{"compound": "Bi14O16(SeO4)5", "space_group": "C2", "system": "interstitial H, in equilibrium with the phases into which the crystal would decompose", "method": "r²SCAN with HSE06 band edges", "E_form (EF at midgap) [eV]": 0.77}
{"compound": "monoclinic hafnium molybdate", "space_group": "C2/c, monoclinic", "system": "interstitial oxygen, at the defect's most favorable μ limit", "method": "r²SCAN with HSE06 band edges", "E_form (EF at midgap) [eV]": 2.37}
{"compound": "CsHoZnTe₃", "space_group": "Cmcm, orthorhombic", "system": "lithium on the zinc site, at the defect's most favorable μ limit", "method": "r²SCAN+rVV10 with HSE06 band edges", "E_form (EF at midgap) [eV]": -0.43}
{"compound": "In4As3P", "space_group": "Pmm2", "system": "Cr on In's site, site 1b at 0 0.5 0.02, in the growth that favours it most", "method": "r²SCAN+rVV10 with HSE06 band edges", "E_form (EF at midgap) [eV]": 1.84}
{"compound": "KErO2", "space_group": "R-3m", "system": "interstitial H, in the growth that favours it most", "method": "r²SCAN with HSE06 band edges", "E_form (EF at midgap) [eV]": 1.47}
{"compound": "MgTe2O5", "space_group": "Pbcn", "system": "Nd on Te's site, in the growth that favours it most", "method": "r²SCAN with HSE06 band edges", "remark": "further charges may be stable", "E_form (EF at midgap) [eV]": 1.86}
{"compound": "MgSnSb2", "space_group": "I-42d", "system": "Li on Mg's site, in the growth that favours it most", "method": "r²SCAN+rVV10 with HSE06 band edges", "E_form (EF at midgap) [eV]": 0.68}
{"compound": "Cs₂RbGe₂Br₇", "space_group": "C2/m, monoclinic", "system": "hydrogen interstitial, at the defect's most favorable μ limit", "method": "r²SCAN+rVV10 with HSE06 band edges", "E_form (EF at midgap) [eV]": 1.27}
{"compound": "chalcopyrite zinc germanium arsenide", "space_group": "I4̄2d, tetragonal", "system": "vanadium on the zinc site, at the defect's most favorable μ limit", "method": "r²SCAN with HSE06 band edges", "E_form (EF at midgap) [eV]": 1.28}
{"compound": "Bi₂₅GaO₃₉", "space_group": "P1, triclinic", "system": "silicon on the gallium site, at the defect's most favorable μ limit", "method": "r²SCAN with HSE06 band edges", "E_form (EF at midgap) [eV]": -0.29}
{"compound": "Sr₂VN₃", "space_group": "C2/c, monoclinic", "system": "hydrogen interstitial, at the defect's most favorable μ limit", "method": "r²SCAN with HSE06 band edges", "E_form (EF at midgap) [eV]": 0.65}
{"compound": "Sr₆CaHf(BO₃)₆", "space_group": "R3̄, rhombohedral", "system": "lithium on the calcium site, at the defect's most favorable μ limit", "method": "r²SCAN with HSE06 band edges", "remark": "further charges may be stable", "E_form (EF at midgap) [eV]": 0.23}
{"compound": "layered perovskite Ca₃Ti₂O₇", "system": "interstitial titanium, at the defect's most favorable μ limit", "method": "r²SCAN with HSE06 band edges", "remark": "further charges may be stable", "E_form (EF at midgap) [eV]": -4.59}
{"compound": "beta-zinc pyrophosphate", "space_group": "C2/m, monoclinic", "system": "aluminum on the zinc site, at the defect's most favorable μ limit", "method": "r²SCAN with HSE06 band edges", "remark": "further charges may be stable", "E_form (EF at midgap) [eV]": 0.08}
{"compound": "Mg2Ge3O8", "space_group": "C2/m", "system": "Ge vacancy, site 2a at 0 0 0, in the growth that favours it most", "method": "r²SCAN with HSE06 band edges", "E_form (EF at midgap) [eV]": 6.08}
{"compound": "MgIn₂SnAs₄", "space_group": "I4̄2m, tetragonal", "system": "zinc on the indium site, at the defect's most favorable μ limit", "method": "r²SCAN+rVV10 with HSE06 band edges", "E_form (EF at midgap) [eV]": 0.64}
{"compound": "2H-molybdenum disulfide", "system": "nickel interstitial, at the defect's most favorable μ limit", "method": "r²SCAN+rVV10 with HSE06 band edges", "remark": "further charges may be stable", "E_form (EF at midgap) [eV]": 0.34}
{"compound": "YInF₆", "space_group": "Fm3̄m, cubic", "system": "indium-on-yttrium antisite defect, at the defect's most favorable μ limit", "method": "r²SCAN with HSE06 band edges", "E_form (EF at midgap) [eV]": -0.09}
{"compound": "IrSbP", "space_group": "P2₁/c, monoclinic", "system": "sulfur on the phosphorus site, at the defect's most favorable μ limit", "method": "r²SCAN with HSE06 band edges", "remark": "further charges may be stable", "E_form (EF at midgap) [eV]": 0.81}
{"compound": "Ag2BeGeSe4", "space_group": "I-4", "system": "Se on Ge's site, in the growth that favours it most", "method": "r²SCAN with HSE06 band edges", "remark": "further charges may be stable", "E_form (EF at midgap) [eV]": 1.58}
{"compound": "YBiO₄", "space_group": "P2/c, monoclinic", "system": "magnesium on the yttrium site, chemical potentials set by the host's decomposition products", "method": "r²SCAN with HSE06 band edges", "remark": "further charges may be stable", "E_form (EF at midgap) [eV]": 2.15}
{"compound": "LiBeN", "space_group": "P2₁/c, monoclinic", "system": "missing nitrogen atom, at the defect's most favorable μ limit", "method": "r²SCAN with HSE06 band edges", "E_form (EF at midgap) [eV]": 1.00}
{"compound": "La₂GeI₂", "space_group": "R3̄m, rhombohedral", "system": "nitrogen on the germanium site, at the defect's most favorable μ limit", "method": "r²SCAN+rVV10 with HSE06 band edges", "E_form (EF at midgap) [eV]": 1.26}
{"compound": "4H-zinc sulfide", "system": "interstitial zinc, at the defect's most favorable μ limit", "method": "r²SCAN with HSE06 band edges", "remark": "further charges may be stable", "E_form (EF at midgap) [eV]": 2.16}
{"compound": "ordered Sc₀.₁₂₅Ga₀.₈₇₅N", "space_group": "Cm, monoclinic", "system": "oxygen on the nitrogen site, 2a site, fractional coordinates 0.76, 0, 0.65, growth limit where the defect forms most readily", "method": "r²SCAN with HSE06 band edges", "E_form (EF at midgap) [eV]": 0.04}
{"compound": "diamond-cubic Ge", "space_group": "Fd-3m", "system": "Sr on Ge's site, in the growth that favours it most", "method": "r²SCAN with HSE06 band edges", "remark": "further charges may be stable", "E_form (EF at midgap) [eV]": 3.48}
{"compound": "CaTe₃O₈", "space_group": "C2/c, monoclinic", "system": "fluorine on the oxygen site, Wyckoff position 8f (0.1, 0.24, 0.12), at the chemical potential limit most favorable to the defect", "method": "r²SCAN with HSE06 band edges", "E_form (EF at midgap) [eV]": 0.46}
{"compound": "AgZn3InS5", "space_group": "P1", "system": "Ag vacancy, site 1a at 0 0 0, in the growth that favours it most", "method": "r²SCAN with HSE06 band edges", "remark": "further charges may be stable", "E_form (EF at midgap) [eV]": 0.38}
{"compound": "Cd4SeS3", "space_group": "Pmn21", "system": "S vacancy, site 4b at 0.25 0.33 0.11, in the growth that favours it most", "method": "r²SCAN+rVV10 with HSE06 band edges", "remark": "further charges may be stable", "E_form (EF at midgap) [eV]": 1.23}
{"compound": "Ag3PSe4", "space_group": "Pmn21", "system": "Br on Se's site, site 2a at 0 0.81 0.07, in the growth that favours it most", "method": "r²SCAN with HSE06 band edges", "E_form (EF at midgap) [eV]": 1.36}
{"compound": "TaRuSb", "space_group": "F4̄3m, cubic", "system": "arsenic on the antimony site, at the defect's most favorable μ limit", "method": "r²SCAN with HSE06 band edges", "E_form (EF at midgap) [eV]": 0.23}
{"compound": "antiperovskite Ca₃BiN", "system": "iron on the calcium site, at the defect's most favorable μ limit", "method": "r²SCAN with HSE06 band edges", "remark": "further charges may be stable", "E_form (EF at midgap) [eV]": 1.07}